DFT results

compound & symmetry & system & method & remark & result \\
\hline
NpPb₂KO₆ & C2/m & - & r2SCAN & - & average volume per atom 18.1 A^3/atom \\
Fe₅Hf₄Gd & P4/mmm & double counting: fixed, bands: r2scan, kelvin: 600 & r²SCAN+DMFT at 600 K with a fixed double counting, paramagnetic & - & Eg (DMFT, paramagnetic) 0.0 eV; correlation-induced mass enhancement calculated with DMFT 1.30; linear specific-heat coefficient γ (DMFT, per f.u.) 12.5 mJ/(mol K²); largest persistent on-site moment along one axis in the paramagnetic DMFT solution 0.30 μB; max. local √⟨m_z²⟩ (DMFT) 1.67 μB \\
amorphous In58Sn26W16 oxide & - & - & r²SCAN+rVV10 & a learned potential made the glass & density 6.82 g/cm^3 \\
ZnAg₉Mg₂ & P4/mmm & - & r2SCAN & - & wavelength of the reflectance dip 440 nm; reflectivity at the bottom of the spectral dip 49 % \\
NiAs-type vanadium(II) sulfide & - & - & PBEsol+DMFT & - & maximum dynamically screened moment of a d shell in the paramagnetic state 0.499 μB; largest instantaneous d-shell magnetic moment 1.972 μB; ratio of the quasiparticle effective mass to the band mass 1.531 \\
GaPtNb₆ & Pm3̄ & - & r2SCAN & - & nearest-neighbour Nb–Nb distance 2.55 Å; shortest Nb–Pt distance 2.88 Å; shortest Nb–Ga distance 2.90 Å \\
CuPt₄NiCo₄ & Cm & - & PBEsol & - & magnetic moment 0.92 Bohr magnetons per atom \\
InAgF₄ & P2₁/c & - & r²SCAN with spin–orbit coupling & The undoped crystal's own electrons and holes change the coefficient by 10 μV/K or more up to 10¹⁸ per cm³ at 900 K, and the second set's often at heavier doping and lower temperature too. Those values hang on the gap, and on giving electrons and holes the same relaxation time. r2SCAN usually makes a gap too narrow. HSE06 gives these bands a gap of 2.61 eV; The holes are so heavy that they may hop rather than move in bands, which the calculation assumes & intrinsic Seebeck coefficient along the direction of highest electrical conductivity at 900 K -580 μV K⁻¹; 900 K undoped thermopower along the axis of second-highest σ -577 μV K⁻¹; intrinsic Seebeck coefficient along the least conductive principal axis at 900 K -674 μV K⁻¹ \\
C₂₈H₂₀Br₂HgN₈O₂ & P1̄ & - & r²SCAN+rVV10 & - & EFG Vzz (O) -15.6 ×10²¹ V/m²; O NQCC (absolute value) 9.68 MHz; highest-frequency O NQR line 2.90 MHz; EFG Vzz (Br) 24.3 ×10²¹ V/m²; EFG asymmetry parameter η at the Br site 0.70 \\
Ni₄CuLa₅Sr₅O₂₀ & P1 & - & r²SCAN+U & - & Cu local moment -0.86 μB \\
Ir₃NiCa₂ & R3̄m & 193Ir Mössbauer spectrum & r2SCAN & - & Ir Mössbauer isomer shift with respect to iridium metal 1.52 mm/s \\
La2NiAg & P21/m & neutral Ag vacancy, 32-atom cell & SG4 & - & electronic DOS in a window of about ±0.4 eV centered on the Fermi energy 0.950 states/eV per atom \\